First-principles data

At the HSE06 level, PtSiSb (space group Pbca, orthorhombic) shows a minimum vertical separation between the two lowest conduction bands near the CBM (HSE06, up to 5 eV) of 0.00 eV.